Computed values

r2SCAN predicts that Mo4W5 (space group I4/mmm, No. 139) (at 5 GPa) has a D(E) averaged from about 0.2 eV below to about 0.2 eV above E_F of 0.452 states/eV per atom.
HSE12s predicts that the (010) surface plane of Nb2TaHf3C6 (space group C2/m, No. 12) (9.6 Å film) has a D(E) averaged from about 0.2 eV below to about 0.2 eV above E_F of 0.292 states/eV per atom.
mBEEF predicts that Ti5Sb (space group Cmmm, No. 65) has a D(E) averaged from about 0.2 eV below to about 0.2 eV above E_F of 1.110 states/eV per atom.
rev-vdW-DF2 gives Zn2SnCuO4 (space group Imm2, No. 44) a D(E) averaged from about 0.2 eV below to about 0.2 eV above E_F of 0.217 states/eV per atom.